Simulation summary

When Li4PbMnO6 (C2) is calculated with r2SCAN+U, the electron effective mass is 3.90 mₑ. When tetragonal Na2CaSbH (No. 123) is calculated with r2SCAN, the electron effective mass is 0.39 mₑ.